Q: What does r²SCAN+rVV10 give for Si in dilute solid solution in intermetallic SrMnBi2 [No. 139] (remark: it replaces Bi)?
A: The E_sol at the solubility limit is 1.30 eV and the volume change ΔV is -13.0 Å³ per solute atom.

Q: What does DFT-r2SCAN give for Cr in dilute solid solution in titanium nickel antimonide Ti5NiSb3 [No. 193] (remark: it replaces Ni)?
A: The E_sol at the solubility limit is 0.88 eV and the volume change ΔV is 1.4 Å³ per solute atom.

Task: estimate the DFT-r2SCAN result for Sn in dilute solid solution in intermetallic Y3Mg7Ru [No. 194] (remark: it replaces Mg).
Answer: E_sol at the solubility limit 0.61 eV and volume change ΔV -3.1 Å³ per solute atom

Task: estimate the DFT-r2SCAN result for a dilute Mn solute in WCo7 [P-6m2] (remark: it replaces W).
Answer: E_sol at the solubility limit -0.22 eV, volume change ΔV 0.7 Å³ per solute atom and μ_solute 3.3 Bohr magnetons

Task: estimate the DFT-r2SCAN result for Ge in dilute solid solution in B2 NiAl (remark: it replaces Al).
Answer: E_sol at the solubility limit 0.35 eV and volume change ΔV 0.5 Å³ per solute atom

Q: What does DFT-r2SCAN give for a dilute Sc-on-Hf substitution (Sc_Hf) in rock-salt HfN?
A: The E_sol at the solubility limit is 0.03 eV and the volume change ΔV is -0.6 Å³ per solute atom.

Q: What does DFT-r2SCAN give for a dilute Cu solute in D03 Fe3Co [Fm-3m] (remark: it replaces Fe)?
A: The E_sol at the solubility limit is 0.50 eV and the volume change ΔV is 0.7 Å³ per solute atom.

Q: What does DFT-r2SCAN give for Si in dilute solid solution in L12 Ni3Cu (remark: it replaces Cu)?
A: The E_sol at the solubility limit is -0.11 eV and the volume change ΔV is -1.3 Å³ per solute atom.

Q: What does DFT-r2SCAN give for Sn in dilute solid solution in ε-CoSi (remark: it replaces Si)?
A: The E_sol at the solubility limit is 1.77 eV and the volume change ΔV is 9.7 Å³ per solute atom.

Task: estimate the DFT-r2SCAN result for S in dilute solid solution in iridium silicide Ir2Si [No. 62] (remark: it replaces Si).
Answer: E_sol at the solubility limit 2.41 eV and volume change ΔV 2.0 Å³ per solute atom

Task: estimate the DFT-r2SCAN result for P in dilute solid solution in eta-AuSn4 [No. 68] (remark: it replaces Sn).
Answer: E_sol at the solubility limit 0.69 eV and volume change ΔV -2.8 Å³ per solute atom

Task: estimate the DFT-r2SCAN result for Si in dilute solid solution in titanium aluminum carbide Ti8AlC4 [No. 87] (remark: it replaces Al).
Answer: E_sol at the solubility limit 1.07 eV and volume change ΔV -3.7 Å³ per solute atom

Task: estimate the DFT-r2SCAN result for Ca in dilute solid solution in C54 TiGe2 (remark: it replaces Ti).
Answer: E_sol at the solubility limit 2.38 eV and volume change ΔV 15.3 Å³ per solute atom

Task: estimate the DFT-r2SCAN result for Sn in dilute solid solution in intermetallic FeAl6 [No. 63] (remark: it replaces Al).
Answer: E_sol at the solubility limit 1.26 eV and volume change ΔV 7.7 Å³ per solute atom

Task: estimate the DFT-r2SCAN result for a dilute P solute in YMgAg [P-62m] (remark: it replaces Ag).
Answer: E_sol at the solubility limit 0.53 eV and volume change ΔV -12.0 Å³ per solute atom

Q: What does DFT-r2SCAN give for a dilute S solute in WC-type MoN [P-6m2] (remark: it replaces N)?
A: The E_sol at the solubility limit is 1.97 eV and the volume change ΔV is 9.1 Å³ per solute atom.

Q: What does DFT-r2SCAN give for a dilute Ir solute in Pt2Si [I4/mmm] (remark: it replaces Pt)?
A: The E_sol at the solubility limit is -0.07 eV and the volume change ΔV is -1.4 Å³ per solute atom.

Task: estimate the DFT-r2SCAN result for Zn in dilute solid solution in cubic TaN (remark: it replaces Ta).
Answer: E_sol at the solubility limit 0.20 eV and volume change ΔV -2.2 Å³ per solute atom